Computed values

formula	symmetry	case	functional	result
tetragonal ZnAcAsO	#129	(100) surface plane, 8.3 Å thick film	HSE06	average distance from each atom to its closest neighbor 2.422 Å; film thickness measured between the outermost atomic centers 6.348 Å; min. internuclear distance 2.327 Å
cubic Y-Sc-Ag-Al compound YScAgAl	#216	-	r2SCAN	nearest-neighbour bond length d(Sc–Ag) 3.06 Å; nearest-neighbour bond length d(Y–Al) 3.06 Å
rhombohedral Sr-Mg-Zn-In compound SrMg2ZnIn4	#166	-	r2SCAN	electronic DOS at the Fermi energy 0.31 per eV per atom
tetragonal strontium calcium copper oxide (SrCaCu2O4)	#139	-	LDA	density of states within about 0.2 eV of the Fermi energy 0.186 states/eV per atom